SeO2 (C2/c, #15) by rev-vdW-DF2 (remark: doubtful: it relaxed to a cell whose proportions differ from the given one's by over 8%) => electron effective mass 0.65 m_e
Hf4CN3 (P63mc, #186) by r2SCAN => formation energy -1.73 eV/atom
Tl2NiPu3O12 (C2/m) by r2SCAN => volume 16.7 Å³/atom
Mg4GaSn4 (I4/mmm, #139) by r2SCAN => permittivity at 633 nm (ε1) -33, permittivity at 633 nm (ε2) 28
La2Pd4Al3Sn (P-4m2, #115) by r2SCAN => reflectance (450 nm) 46 %, reflectance (550 nm) 60 %, reflectance (633 nm) 67 %, reflectance (650 nm) 67 %
Fm-3m Al(111) on Fdd2 PtF4(100) by r2SCAN+rVV10 => shortest distance across 1.76 Å, interface dipole -5.86 eV
HfTiMoCo (P4mm, #99) by r2SCAN+rVV10 => formation energy -0.19 eV/atom
bct In (001)/A15 Nb3Au (100) stack by r2SCAN+rVV10 => work of separation 2.67 J/m², shortest distance across 2.70 Å, contact potential 0.0989 eV